DFT results

monoclinic C12H10Na2O6P2 [C2/c] / r2SCAN+rVV10 / elastic constant C46: 0.7 GPa
triclinic Ag3FeF8 [P1] / PBEsol+U (remark: without LO-TO splitting) / ω_max(Γ): 513 cm-1
monoclinic Cs3VO(CO3)(O2)2 [Cm], p-type carriers / HSE06 + SOC (remark: The holes are so heavy that they may hop rather than move in bands, which the calculation assumes) / maximum S²σ/τ at 300 K: 3.2 ×10¹⁰ W/(m K² s) / maximum S²σ/τ at 600 K: 2.0 ×10¹⁰ W/(m K² s) / maximum S²σ/τ at 900 K: 1.5 ×10¹⁰ W/(m K² s)
LaHICl [P63mc], at 300 K / r2SCAN+rVV10 / median heat-carrier speed in the most thermally conductive direction: 1.6 km s⁻¹ / median lifetime of heat-carrying phonons along the direction of highest thermal conductivity: 15 ps
trigonal ThPtAs [P3m1] / DFT-r2SCAN / orbital-resolved DOS at E_F for Th 6d (eV⁻¹ per Th atom): 1.02 / orbital-resolved DOS at E_F for Th 5f (eV⁻¹ per Th atom): 0.28 / orbital-resolved DOS at E_F for Pt 5d (eV⁻¹ per Pt atom): 0.16 / orbital-resolved DOS at E_F for As 4s (eV⁻¹ per As atom): 0.024 / orbital-resolved DOS at E_F for As 4p (eV⁻¹ per As atom): 0.11
hexagonal SmMg2Cu9 [P63/mmc] / DFT-r2SCAN / shortest Cu–Cu bond length: 2.45 angstrom / nearest-neighbour bond length d(Mg–Cu): 2.86 angstrom / nearest-neighbour bond length d(Sm–Cu): 2.88 angstrom
monoclinic Rh6PdCu [C2/m] / MACE-MPA-0 (machine-learned potential) / volume: 14.0 Å³/atom
tetragonal Ti4CrC5 [I4/m], dilute solid solution of copper / DFT-r2SCAN / Cu solution enthalpy: 2.47 eV / enthalpy of solution of Cu at saturation: 2.47 eV / volume change per Cu solute atom: 7.9 Å^3 / excess of the dissolution enthalpy at saturation over its element-referenced value: 0.00 eV